Calculated properties

At the DFT (r2SCAN) level, Sc4Pt2CuZn (R-3m) shows a bulk modulus B0 of 120 GPa.
According to DFT (r2SCAN), a neutral V(O) center (on the site with bonds of La 2.37, La 2.37, La 2.37, La 2.45 Å) in hexagonal La₂O₃ (q=0) (remark: this method missed its lab check) has a formation energy relative to ½ O₂(g) of 6.91 eV.
At the DFT (r2SCAN) level, tetragonal CaCoN (P4/mmm) shows an absolute value of the nuclear quadrupole coupling constant of cobalt of 5.96 MHz, a highest-frequency Co NQR line of 1.28 MHz, a Vzz at the N nucleus of -2.49 ×10²¹ V/m², an asymmetry parameter of the electric field gradient at N of 0.00, an absolute value of the nuclear quadrupole coupling constant of nitrogen of 1.23 MHz and a highest-frequency N NQR line of 0.923 MHz.
According to optB88-vdW, a (101̄0)-oriented hexagonal Y₃Pd₂Sn₃ surface (P6̄2m) (d_slab = 19.6 Å) has an electron work function of 3.8 eV.
At the DFT (r2SCAN) level, rhombohedral SrLa₂Pt (R3m) shows a spectral reflectance R(λ) at 450 nm of 46 %, a spectral reflectance R(λ) at 550 nm of 54 %, a spectral reflectance R(λ) at 633 nm of 59 % and a spectral reflectance R(λ) at 650 nm of 59 %.
According to DFT (r2SCAN), hexagonal Ba₄Au₃Ge₅ (P6̄m2) has a ⟨q_Bader⟩(Ba) of 1.30 e, a ⟨q_Bader⟩(Au) of -0.93 e and a ⟨q_Bader⟩(Ge) of -0.48 e.
At the r²SCAN+rVV10 level, Au2SiTe3 (Imm2) shows a solar absorptance αs (opaque) of 62 %, a visible transmittance T_vis at a film thickness of 10 nm of 41 %, a width of the hyperbolic frequency range of 0.00 eV and an average interband contribution to Im(ε) in the 800–2500 nm range of 12.
According to DFT (r2SCAN), monoclinic BaRh₂P₂ (C2/c) has a bulk modulus B0 of 119 GPa.
At the HSE06+SOC level, Si0.71875Ge0.28125/Si0.90625Sn0.09375 on Si(001) shows an electron barrier from Si₀.₇₁₈₇₅Ge₀.₂₈₁₂₅ into Si₀.₉₀₆₂₅Sn₀.₀₉₃₇₅ of -0.120 eV, a calculated Eg(Si₀.₇₁₈₇₅Ge₀.₂₈₁₂₅) of 0.915 eV and a calculated Eg(Si₀.₉₀₆₂₅Sn₀.₀₉₃₇₅) of 0.693 eV.
At the hybrid DFT (HSE06) level, migration of the Be interstitial in garnet Y₃Al₅O₁₂ (q=+2) shows an energy barrier for three-dimensional migration of 1.00 eV.
According to DFT (r2SCAN), tetragonal HoNi₂P₂ (I4/mmm) has a Ho 5d orbital occupancy per atom of 2.4, an EF-referenced center of mass of the occupied Ho 5d partial DOS of -3.94 eV, a Ni 3d orbital occupancy per atom of 8.9, an EF-referenced center of mass of the occupied Ni 3d partial DOS of -2.57 eV, a P 3p orbital occupancy per atom of 3.7 and an EF-referenced center of mass of the occupied P 3p partial DOS of -5.43 eV.
At the DFT (r2SCAN) level, tetragonal LuB₄ (P4/mbm) shows a plasma frequency of 3.47 eV, a root-mean-square Fermi velocity of 7.01 ×10⁵ m/s, a product of electrical resistivity ρ and carrier mean free path λ of 30.2 ×10⁻¹⁶ Ω m², a smallest principal plasma frequency of 2.99 eV, a max. plasma freq. of 4.27 eV and a ρ0λ along the best axis of 20.4 ×10⁻¹⁶ Ω m².